Calculated properties

## CuNbO3 (No. 14)
r2SCAN meta-GGA results
hydrostatic bulk modulus: 181 GPa

## Ba3Sr6Pt (No. 166)
r2SCAN meta-GGA results
net spin moment (with spin-orbit coupling): 1.38 μB per formula unit

## NbNi9Sn2 (P4/mmm)
r2SCAN meta-GGA results
resistivity times mean free path along worst axis: 74.6 ×10⁻¹⁶ Ω m²

## Na3PaNp2N6 (No. 12)
r2SCAN meta-GGA results
net magnetic moment: 0.33 μB/atom